Calculated properties

Crystal	Space group	System	Theory	Remark	Result
La$_2$CoCu	P2$_1$/m, No. 11	-	r2SCAN	-	ħω_p 2.61 eV; Fermi velocity v$_F$ (rms) 3.05 ×10⁵ m/s; ρ$_0$ × λ 23.9 ×10⁻¹⁶ Ω m²; minimum plasma frequency 2.27 eV; maximum plasma energy ħω_p 2.88 eV; product of bulk resistivity and mean free path (ρ$_{0λ}$) along the optimal axis 19.4 ×10⁻¹⁶ Ω m²
ZrMnRh$_2$(001) surface	P4/mmm, No. 123	top layer a half layer of Rh, then ZrMn	r2SCAN	-	work function φ 4.1 eV
BaCa3S4	Cmmm	Cmmm order	r2SCAN	-	mean atomic volume 26 Å^3/atom
Pt2Si	P-62m	-	revTPSS	-	density of states within about 0.2 eV of the Fermi energy 0.207 states/eV per atom
SeF	P1, No. 1	-	r²SCAN+rVV10	-	average Bader volume of Se 26.1 Å3; average Bader volume of F 15.8 Å3
InAs0.9375P0.0625/InAs0.375P0.625 on InAs0.9375P0.0625(110)	-	-	HSE06 + spin-orbit coupling	-	barrier height for electrons going from InAs$_{0.9375}$P$_{0.0625}$ to InAs$_{0.375}$P$_{0.625}$ 0.153 eV; barrier height for holes going from InAs$_{0.9375}$P$_{0.0625}$ to InAs$_{0.375}$P$_{0.625}$ 0.163 eV; calculated bandgap of InAs$_{0.9375}$P$_{0.0625}$ 0.357 eV; calculated bandgap of InAs$_{0.375}$P$_{0.625}$ 0.674 eV
ZnTe	F-43m	Al on Zn's site next to a vacancy of Te	r2SCAN	Al_Zn–v_Te can rearrange into a lower defect; v_Te can rearrange into a lower defect	pair binding energy for (Al$_{\mathrm{Zn}}$-v$_{\mathrm{Te}}$)$^{+3}$ from Al$_{\mathrm{Zn}}^{+1}$ + v$_{\mathrm{Te}}^{+2}$ (energy cost of separating the pair) -1.12 eV; pair binding energy for (Al$_{\mathrm{Zn}}$-v$_{\mathrm{Te}}$)$^{+1}$ from Al$_{\mathrm{Zn}}^{+1}$ + v$_{\mathrm{Te}}^{0}$ (energy cost of separating the pair) 0.14 eV
Sr$_4$Bi$_2$O$_9$	P2$_1$/c, No. 14	antisite Sr on the Bi sublattice, 2b site (0.5, 0, 0)	r²SCAN with HSE06 band edges	further charges may be stable	number of unpaired electrons in the 0 charge state 1; number of unpaired electrons in the -1 charge state 0.00; number of unpaired electrons in the -3 charge state 0.00